{"compound": "Mn2Pd9Cu", "space_group": "P4/mmm", "method": "r2SCAN", "3d-projected local density of states at the Fermi level per eV per manganese atom": 0.15, "4d-projected local density of states at the Fermi level per eV per palladium atom": 0.97, "3d-projected local density of states at the Fermi level per eV per copper atom": 0.15}
{"compound": "Ba2Au6Si3", "space_group": "P-62m", "method": "r2SCAN", "5d-projected local density of states at the Fermi level per eV per barium atom": 0.41, "5d-projected local density of states at the Fermi level per eV per gold atom": 0.10, "3p-projected local density of states at the Fermi level per eV per silicon atom": 0.62}
{"compound": "Y2PdGa6", "space_group": "P-3m1", "method": "r2SCAN", "4d-projected local density of states at the Fermi level per eV per yttrium atom": 0.64, "4d-projected local density of states at the Fermi level per eV per palladium atom": 0.30, "4s-projected local density of states at the Fermi level per eV per gallium atom": 0.042, "4p-projected local density of states at the Fermi level per eV per gallium atom": 0.24}
{"compound": "La3Ni4Al2", "space_group": "C2/m", "method": "r2SCAN", "5d-projected local density of states at the Fermi level per eV per lanthanum atom": 0.84, "4f-projected local density of states at the Fermi level per eV per lanthanum atom": 0.074, "3d-projected local density of states at the Fermi level per eV per nickel atom": 0.53, "3p-projected local density of states at the Fermi level per eV per aluminum atom": 0.55}
{"compound": "Y3Rh7Si4", "space_group": "C2/m", "method": "r2SCAN", "4d-projected local density of states at the Fermi level per eV per yttrium atom": 0.38, "4d-projected local density of states at the Fermi level per eV per rhodium atom": 0.33, "3p-projected local density of states at the Fermi level per eV per silicon atom": 0.25}
{"compound": "Ba2AuIn5", "space_group": "Cmcm", "method": "r2SCAN", "5d-projected local density of states at the Fermi level per eV per barium atom": 0.43, "5d-projected local density of states at the Fermi level per eV per gold atom": 0.045, "5s-projected local density of states at the Fermi level per eV per indium atom": 0.054, "5p-projected local density of states at the Fermi level per eV per indium atom": 0.28}
{"compound": "LaAc2ThP4", "space_group": "P2/m", "method": "r2SCAN+rVV10", "3p-projected local density of states at the Fermi level per eV per phosphorus atom": 0.059}
{"compound": "Sc2Cu4Ga3", "space_group": "Cmce", "method": "r2SCAN", "3d-projected local density of states at the Fermi level per eV per scandium atom": 1.04, "3d-projected local density of states at the Fermi level per eV per copper atom": 0.12, "4s-projected local density of states at the Fermi level per eV per gallium atom": 0.043, "4p-projected local density of states at the Fermi level per eV per gallium atom": 0.39}
{"compound": "Sc2MgPd4Ga", "space_group": "R-3m", "method": "r2SCAN", "3d-projected local density of states at the Fermi level per eV per scandium atom": 0.72, "4d-projected local density of states at the Fermi level per eV per palladium atom": 0.22, "4s-projected local density of states at the Fermi level per eV per gallium atom": 0.053, "4p-projected local density of states at the Fermi level per eV per gallium atom": 0.68}
{"compound": "ScTiZnGa", "space_group": "F-43m", "method": "r2SCAN", "3d-projected local density of states at the Fermi level per eV per scandium atom": 0.43, "3d-projected local density of states at the Fermi level per eV per titanium atom": 0.81, "3d-projected local density of states at the Fermi level per eV per zinc atom": 0.005, "4s-projected local density of states at the Fermi level per eV per gallium atom": 0.022, "4p-projected local density of states at the Fermi level per eV per gallium atom": 0.084}
{"compound": "Zr8Ni3Au", "space_group": "C222", "method": "r2SCAN", "4d-projected local density of states at the Fermi level per eV per zirconium atom": 1.02, "3d-projected local density of states at the Fermi level per eV per nickel atom": 0.35, "5d-projected local density of states at the Fermi level per eV per gold atom": 0.085}
{"compound": "Hf2MoIr", "space_group": "P4/mmm", "method": "r2SCAN", "5d-projected local density of states at the Fermi level per eV per hafnium atom": 0.41, "4d-projected local density of states at the Fermi level per eV per molybdenum atom": 1.20, "5d-projected local density of states at the Fermi level per eV per iridium atom": 0.59}
{"compound": "Ba3In2Sb4", "space_group": "C2/m", "method": "r2SCAN+rVV10", "5d-projected local density of states at the Fermi level per eV per barium atom": 0.051, "5s-projected local density of states at the Fermi level per eV per indium atom": 0.082, "5p-projected local density of states at the Fermi level per eV per indium atom": 0.061, "5s-projected local density of states at the Fermi level per eV per antimony atom": 0.008, "5p-projected local density of states at the Fermi level per eV per antimony atom": 0.11}
{"compound": "YCu6Al6", "space_group": "Immm", "method": "r2SCAN", "4d-projected local density of states at the Fermi level per eV per yttrium atom": 0.53, "3d-projected local density of states at the Fermi level per eV per copper atom": 0.077, "3p-projected local density of states at the Fermi level per eV per aluminum atom": 0.23}
{"compound": "Sr2ScZrO6", "space_group": "C2/m", "method": "r2SCAN", "4d-projected local density of states at the Fermi level per eV per strontium atom": 0.073, "3d-projected local density of states at the Fermi level per eV per scandium atom": 0.025, "4d-projected local density of states at the Fermi level per eV per zirconium atom": 0.020, "2p-projected local density of states at the Fermi level per eV per oxygen atom": 0.98}
{"compound": "Ca2Rh3IrP4", "space_group": "P-4m2", "method": "r2SCAN", "3d-projected local density of states at the Fermi level per eV per calcium atom": 0.24, "4d-projected local density of states at the Fermi level per eV per rhodium atom": 0.32, "5d-projected local density of states at the Fermi level per eV per iridium atom": 0.48, "3p-projected local density of states at the Fermi level per eV per phosphorus atom": 0.27}
{"compound": "SrIrZn", "space_group": "Imma", "method": "r2SCAN", "4d-projected local density of states at the Fermi level per eV per strontium atom": 0.41, "5d-projected local density of states at the Fermi level per eV per iridium atom": 0.74, "3d-projected local density of states at the Fermi level per eV per zinc atom": 0.014}
{"compound": "Ca3Zn4Ga4", "space_group": "Immm", "method": "r2SCAN", "3d-projected local density of states at the Fermi level per eV per calcium atom": 0.41, "3d-projected local density of states at the Fermi level per eV per zinc atom": 0.012, "4s-projected local density of states at the Fermi level per eV per gallium atom": 0.026, "4p-projected local density of states at the Fermi level per eV per gallium atom": 0.58}
{"compound": "Y2Au2In", "space_group": "P4/mbm", "method": "r2SCAN", "4d-projected local density of states at the Fermi level per eV per yttrium atom": 0.90, "5d-projected local density of states at the Fermi level per eV per gold atom": 0.069, "5s-projected local density of states at the Fermi level per eV per indium atom": 0.037, "5p-projected local density of states at the Fermi level per eV per indium atom": 0.47}
{"compound": "Mg6AlSn", "space_group": "P4/mmm", "method": "r2SCAN", "3p-projected local density of states at the Fermi level per eV per aluminum atom": 0.71, "5s-projected local density of states at the Fermi level per eV per tin atom": 0.036, "5p-projected local density of states at the Fermi level per eV per tin atom": 0.46}
{"compound": "Y5Bi4Te", "space_group": "I4/m", "method": "r2SCAN+rVV10", "4d-projected local density of states at the Fermi level per eV per yttrium atom": 0.37, "6s-projected local density of states at the Fermi level per eV per bismuth atom": 0.002, "6p-projected local density of states at the Fermi level per eV per bismuth atom": 0.068, "5s-projected local density of states at the Fermi level per eV per tellurium atom": 0.002, "5p-projected local density of states at the Fermi level per eV per tellurium atom": 0.039}
{"compound": "BaSrZn2In2", "space_group": "P-3m1", "method": "r2SCAN", "5d-projected local density of states at the Fermi level per eV per barium atom": 0.55, "4d-projected local density of states at the Fermi level per eV per strontium atom": 0.36, "3d-projected local density of states at the Fermi level per eV per zinc atom": 0.006, "5s-projected local density of states at the Fermi level per eV per indium atom": 0.014, "5p-projected local density of states at the Fermi level per eV per indium atom": 0.51}
{"compound": "Ti3Pd2Pt", "space_group": "P4/mmm", "method": "r2SCAN", "3d-projected local density of states at the Fermi level per eV per titanium atom": 1.05, "4d-projected local density of states at the Fermi level per eV per palladium atom": 0.25, "5d-projected local density of states at the Fermi level per eV per platinum atom": 0.22}
{"compound": "Ni3RuSi2", "space_group": "Pmc2_1", "method": "r2SCAN", "3d-projected local density of states at the Fermi level per eV per nickel atom": 0.34, "4d-projected local density of states at the Fermi level per eV per ruthenium atom": 0.63, "3p-projected local density of states at the Fermi level per eV per silicon atom": 0.15}
{"compound": "Cu3CrSe4", "space_group": "I-42m", "method": "r2SCAN", "3d-projected local density of states at the Fermi level per eV per copper atom": 0.41, "3d-projected local density of states at the Fermi level per eV per chromium atom": 0.48, "4p-projected local density of states at the Fermi level per eV per selenium atom": 0.46}
{"compound": "Ba2Ir3Al9", "space_group": "C2/c", "method": "r2SCAN", "5d-projected local density of states at the Fermi level per eV per barium atom": 0.48, "5d-projected local density of states at the Fermi level per eV per iridium atom": 0.29, "3p-projected local density of states at the Fermi level per eV per aluminum atom": 0.27}
{"compound": "Gd2Rh2Cd", "space_group": "Immm", "method": "r2SCAN", "5d-projected local density of states at the Fermi level per eV per gadolinium atom": 0.61, "4f-projected local density of states at the Fermi level per eV per gadolinium atom": 0.025, "4d-projected local density of states at the Fermi level per eV per rhodium atom": 0.38, "4d-projected local density of states at the Fermi level per eV per cadmium atom": 0.014}
{"compound": "hcp Y", "space_group": "P63/mmc", "method": "r2SCAN", "4d-projected local density of states at the Fermi level per eV per yttrium atom": 0.75}
{"compound": "Ca2Pd7P4", "space_group": "Pmn2_1", "method": "r2SCAN", "3d-projected local density of states at the Fermi level per eV per calcium atom": 0.30, "4d-projected local density of states at the Fermi level per eV per palladium atom": 0.37, "3p-projected local density of states at the Fermi level per eV per phosphorus atom": 0.55}
{"compound": "Ta2CoRh", "space_group": "P4/mmm", "method": "r2SCAN", "5d-projected local density of states at the Fermi level per eV per tantalum atom": 0.78, "3d-projected local density of states at the Fermi level per eV per cobalt atom": 0.31, "4d-projected local density of states at the Fermi level per eV per rhodium atom": 0.33}
{"compound": "USbAs", "space_group": "P4/nmm", "method": "r2SCAN", "6d-projected local density of states at the Fermi level per eV per uranium atom": 0.078, "5f-projected local density of states at the Fermi level per eV per uranium atom": 0.50, "5s-projected local density of states at the Fermi level per eV per antimony atom": 0.032, "5p-projected local density of states at the Fermi level per eV per antimony atom": 0.16, "4s-projected local density of states at the Fermi level per eV per arsenic atom": 0.001, "4p-projected local density of states at the Fermi level per eV per arsenic atom": 0.066}
{"compound": "Cs3K2IrO6", "space_group": "C2/m", "method": "r2SCAN", "5d-projected local density of states at the Fermi level per eV per iridium atom": 1.99, "2p-projected local density of states at the Fermi level per eV per oxygen atom": 0.61}